Computed values

## MgBNi3 (Pm-3m, No. 221)
PET-OMAD-S (machine-learned potential) results
cell volume (Z = 1): 55.73 Å³
volume per atom: 11.15 Å³

## NiK2Cl5 (I4mm, No. 107)
LDA results
unit cell volume: 382.6 Å³
number of atoms in the cell: 16
volume per atom: 23.91 Å³